DFT results

When I3OP in Pmn21 is calculated with HSE06+D3, the conventional cell volume is 408.6 Å³, the number of atoms in the cell is 10 and the volume per atom is 40.86 Å³.

When Nb5Ge3 in I4/mcm is calculated with DFT-r2SCAN, the conventional cell volume (32 atoms) is 533.1 Å³ and the volume per atom is 16.66 Å³.

We ran GFN1-xTB (tight binding) on zinc-blende GaAs in F-43m and found that its conventional cell volume (Z = 4) is 192.8 Å³.

When GePb5Se6 in C2/m is calculated with DFT-r2SCAN, the conventional cell volume (Z = 2) is 679.1 Å³ and the volume per atom is 28.29 Å³.

We ran MACE-MPA-0 (machine-learned potential) on CdHgSSe in P3m1 and found that its conventional cell volume is 114.6 Å³ and its number of formula units Z is 1.

We ran DFT-PBEsol on PtAl in Pnma and found that its conventional cell volume (Z = 4) is 121.1 Å³.

We ran PET-OMat-S (machine-learned potential) on wurtzite GaN in P63mc and found that its conventional cell volume is 47.02 Å³ and its number of atoms in the cell is 4.

When Dy3Ga6Pt5 in Pmmn is calculated with DFT-r2SCAN, the conventional cell volume is 498.7 Å³, the number of formula units Z is 2 and the volume per atom is 17.81 Å³.